Simulation summary

MACE-MPA-0 (machine-learned potential) run on Hg8SeTe7 [Fmm2] finished: cell volume V = 2323 Å³, number of atoms in the cell = 64, volume per atom = 36.30 Å³
r2SCANh run on Zr7MnPb8O24 [Pm-3m] finished: cell volume V (Z = 1) = 559.2 Å³
r²SCAN run on AuCuV [P4/nmm] finished: volume of the conventional unit cell (6 atoms) = 85.80 Å³
r2SCAN+D3(BJ) run on PtTiZrSe6 [P3m1] finished: unit cell volume (Z = 1) = 206.3 Å³
r2SCAN+rVV10 run on KCsSiOSe2 [P-1] finished: unit cell volume = 349.2 Å³, number of formula units Z = 2, volume per atom = 29.10 Å³
GGA-PBE run on NbLi4KO5 [P-1] finished: unit cell volume = 249.3 Å³, number of formula units Z = 2
r²SCAN run on Ge3Si [P-4m2] finished: unit cell volume = 88.22 Å³, number of formula units Z = 1
r2SCAN+D3(BJ) run on patronite VS4 finished: cell volume = 823.2 Å³, number of formula units Z = 8
r2SCAN+U run on Cr3Lu5O12 [P1] finished: volume of the unit cell = 245.4 Å³, number of formula units Z = 1
MACE-MPA-0 (machine-learned potential) run on ZrCuCsN2 [P-4m2] finished: unit cell volume (Z = 1) = 101.8 Å³
r²SCAN run on Cu2Sc5 [I4/mmm] finished: volume of the unit cell (Z = 2) = 288.4 Å³
HSE06 run on Co2Mn2YLaP4 [C222] finished: volume of the conventional unit cell (Z = 2) = 288.5 Å³
SevenNet-0 (machine-learned potential) run on HfSiO4 [Cmmm] finished: volume of the conventional unit cell = 123.5 Å³, number of formula units Z = 2
BEEF-vdW run on 3R-InSe finished: unit-cell volume (hexagonal axes, Z = 6) = 397.3 Å³
r²SCAN run on In3GaN4 [Pm] finished: unit-cell volume = 116.1 Å³, number of formula units Z = 1, volume per atom = 14.52 Å³
r2SCAN+D3(BJ) run on Ta4V4AlSn3 [P2/m] finished: cell volume = 199.5 Å³, number of atoms in the cell = 12
GGA-PBEsol run on Al4CuCo [P4/mmm] finished: unit cell volume = 91.27 Å³, number of formula units Z = 1
r²SCAN run on In7Mg12Sr2 [P-3] finished: volume of the conventional unit cell (Z = 1) = 543.7 Å³, volume per atom = 25.89 Å³
r²SCAN run on Sn4Au4Cu3In [C2/m] finished: unit-cell volume = 467.1 Å³, number of formula units Z = 2
r2SCAN+rVV10 run on TlBi [P-3m1] finished: unit cell volume = 401.4 Å³, number of atoms in the cell = 12
MACE-MPA-0 (machine-learned potential) run on Co5W [Cmmm] finished: conventional cell volume (12 atoms) = 136.6 Å³
r²SCAN run on Cd2H3F [Pn-3m] finished: unit-cell volume (Z = 2) = 140.1 Å³
GGA-PBEsol run on HfSnK2Te3Se [Pm] finished: cell volume V = 254.9 Å³, number of atoms in the cell = 8
MACE-MPA-0 (machine-learned potential) run on ZrGaN2 [C2/m] finished: unit cell volume = 92.30 Å³, number of formula units Z = 2
PET-MAD-S 1.6 (machine-learned potential) run on GaInSc2N4 [Amm2] finished: unit cell volume = 224.0 Å³, number of atoms in the cell = 16
GGA-PBE run on InLaSrO4 [I4mm] finished: unit cell volume (14 atoms) = 219.5 Å³, volume per atom = 15.68 Å³
r²SCAN run on Ag3TaSe4 [P-43m] finished: unit-cell volume = 241.9 Å³, number of formula units Z = 1, volume per atom = 30.24 Å³
GGA-PBEsol run on Rh5CrV2 [Cm] finished: volume of the conventional unit cell = 416.8 Å³, number of formula units Z = 4
r²SCAN run on Mn2LiN2 [Pc] finished: volume of the conventional unit cell (10 atoms) = 102.3 Å³, volume per atom = 10.23 Å³
PBE+D3(BJ) run on Cd2AsCl [P3m1] finished: volume of the conventional unit cell (Z = 1) = 117.1 Å³, volume per atom = 29.28 Å³
GGA-PBEsol run on α-PbO2 [Pbcn] finished: unit cell volume (Z = 4) = 164.8 Å³
r²SCAN run on HfO2 [Pbca] finished: volume of the conventional unit cell (Z = 8) = 313.2 Å³